Calculated properties

Y2Rh5Ge2Bi in P4/mbm, #127
functional: r2SCAN
EFG tensor eigenvalue Vzz for Bi: 1.89 ×10²¹ V/m²
asymmetry parameter η of the Bi EFG tensor: 0.00
abs(CQ) for Bi: 19.2 MHz
maximum bismuth nuclear quadrupole resonance (NQR) frequency: 3.21 MHz

Ga4Au3NiCa2 in P-4m2, #115, under biaxial strain of +3.6% in the (100) plane
functional: PBEsol
mean in-plane stress (negative in compression): 2.532 GPa

Mo3Pd2N in P4132, neutral Pd vacancy, Pd-rich
functional: r2SCAN
E_form: 1.55 eV

LaCr2AlO6 in R3
functional: TASK
remark: not the ground state; doubtful
directional harmonic mean hole mass ⟨1/mh*⟩⁻¹: 3.113 m_0

Ta3MgB8 in P6/mmm, #191
functional: r2SCAN
CIELAB lightness: 78
CIELAB red-green coordinate a*: 8
b*: 4
C*ab: 9

Mn23BaF48 in P1, #1
functional: r2SCAN+U
compression modulus: 69 GPa

Al5Sr4Si6 in Cmc2_1, #36
functional: r2SCAN
plasma frequency ωp: 2.39 eV
root-mean-square Fermi velocity: 4.34 ×10⁵ m/s
ρλ: 42.4 ×10⁻¹⁶ Ω m²
smallest intraband plasma frequency: 1.49 eV
largest principal value of ωp: 3.52 eV
product of bulk resistivity and mean free path (ρ0λ) along the optimal axis: 22.9 ×10⁻¹⁶ Ω m²

Mo3Cr3Si2 in R-3, #148, under an applied pressure of 2.5 GPa
functional: r2SCAN
ΔV/V0: -0.930 %

SnCdLaH in P4/nmm, #129
functional: r2SCAN
heat of formation: -0.65 eV per atom

In2Cs4S5 in P-1, #2
functional: r2SCAN+rVV10 and r2SCAN
frequency of the most intense IR-active phonon: 260 cm⁻¹
highest infrared intensity among the vibrational modes: 404 km/mol
infrared intensity sum: 2377 km/mol
frequency of the highest polar LO mode: 360 cm⁻¹

m-HfO2, Sc_Hf–Sc_Hf pair
functional: HSE06
total magnetic moment in charge state 0: 0 μ_B
total magnetic moment in charge state -2: 0 μ_B

ScVO4(100) on NaYS2(0001)
functional: r2SCAN+rVV10 with HSE06 band edges
valence band offset Ev(ScVO4) − Ev(NaYS2): -3.54 eV
conduction band offset Ec(ScVO4) − Ec(NaYS2): -2.58 eV

wollastonite-type CaGeO3, Ge_Ca, 2i site, fractional coordinates 0.26, 0.43, 0.71, growth regime where this defect forms most readily
functional: r2SCAN with HSE06 band edges
remark: further charges may be stable
E_f(q = +2, EF = E_VBM): -3.95 eV
E_f(q = +1, EF = E_VBM): -1.04 eV
E_f(q = 0, EF = E_VBM): 1.34 eV

Rb2HgPb in Cmcm
functional: r2SCAN
effective mass of electrons along the crystallographic a axis: 0.42 m_0
electron effective mass along c: 0.78 m_0
effective mass of electrons along the crystallographic b axis: 0.90 m_0

hexagonal Si3N4(10-10) on ZnSe(110)
functional: r2SCAN+rVV10 with HSE06 band edges
valence band offset Ev(Si3N4) − Ev(ZnSe): -1.67 eV
conduction band offset Ec(Si3N4) − Ec(ZnSe): 1.78 eV

cubic MgO2, electrons
functional: r2SCAN + spin-orbit coupling
S at carrier concentration 1e+18 cm⁻³ and T = 900 K: -897 μV K⁻¹
S at carrier concentration 1e+19 cm⁻³ and T = 900 K: -699 μV K⁻¹
S at carrier concentration 1e+20 cm⁻³ and T = 900 K: -500 μV K⁻¹
S at carrier concentration 1e+21 cm⁻³ and T = 900 K: -301 μV K⁻¹

TlRbKI3 in C2/c, #15
functional: SOGGA
remark: doubtful
electron effective mass m*: 0.40 m_0

InTlCuAgTe4 in I-4, #82
functional: PET-OMat-S (machine-learned potential)
GH: 14.67 GPa
VRH Young's modulus: 38.84 GPa
elastic stiffness c11: 49.74 GPa
elastic stiffness c12: 31.38 GPa
elastic stiffness c13: 30.72 GPa
elastic stiffness c33: 45.72 GPa

SrPt3Sn2 in P6/mmm
functional: r2SCAN
mean atomic volume: 21.3 Å³/atom

ZnMg4O5 in C2/m, #12
functional: r2SCAN
heat of formation: -2.69 eV per atom

La2RbCsO4 in P-6m2, #187
functional: PBEsol
heat of formation: -2.68 eV per atom

CaPS3 in R-3, #148, sheet, layer count 1
functional: r2SCAN+D4
cleaving energy: 0.20 J m-2

Np(OH)2Cl in P21/m
functional: r2SCAN
effective mass of electrons along the crystallographic b axis: 33 m_0
conduction-band effective mass along the bc-plane normal: 36 m_0

Ru2MnMg in P4/mmm, #123
functional: r2SCAN
EFG tensor eigenvalue Vzz for Mg: 0.17 ×10²¹ V/m²
asymmetry parameter η of the Mg EFG tensor: 0.00
abs(CQ) for Mg: 0.828 MHz
maximum magnesium nuclear quadrupole resonance (NQR) frequency: 0.248 MHz
EFG tensor eigenvalue Vzz for Mn: -0.43 ×10²¹ V/m²
asymmetry parameter η of the Mn EFG tensor: 0.00

La4Si2O in I4/mmm, #139
functional: MACE-MPA-0 (machine-learned potential)
compression modulus: 59 GPa

RhMg5 in C2/m, #12, (001) facet, outermost layer half a plane of Mg, subsurface Mg and Mg
functional: r2SCAN
mean tensile surface stress (τ11 + τ22)/2: 0.9 N/m

B1 ZrC
functional: r2SCAN
optical absorption per unit volume of a small spherical particle in water between 400 and 700 nm: 16 μm²/μm³
optical absorption per unit volume of a small spherical particle in water between 700 and 1350 nm: 6.4 μm²/μm³

C18H13ClN2O in P-1, #2
functional: r2SCAN+rVV10
per-atom electron population of the occupied N(2p) states: 3.8
occupied N 2p band center relative to the valence band maximum: -5.49 eV
per-atom electron population of the occupied Cl(3p) states: 5.1
occupied Cl 3p band center relative to the valence band maximum: -3.86 eV

Sn2Pd2Sc in Pmmn, #59
functional: r2SCAN
G-modulus: 32.3 GPa
E-modulus: 88.1 GPa
Poisson's ratio ν: 0.36
ρ_calc: 8.11 g/cm³
hydrostatic bulk modulus: 107 GPa
universal anisotropy factor AU: 0.57

Zn4TaZr5 in P4/mmm, #123
functional: r2SCAN
EFG tensor eigenvalue Vzz for Ta: 18.1 ×10²¹ V/m²
asymmetry parameter η of the Ta EFG tensor: 0.00
abs(CQ) for Ta: 1390 MHz
maximum tantalum nuclear quadrupole resonance (NQR) frequency: 298 MHz

Cu4O3 in I-43d, #220
functional: r2SCAN
net magnetization: 0.00 μ_B/atom

RuB2(110)/Mg2NF(101)
functional: r2SCAN+rVV10 with HSE06 band edges
remark: this method failed a lab check: a barrier's change between two metals on one substrate
barrier height ΦBn: 2.07 eV
barrier height ΦBp: 1.60 eV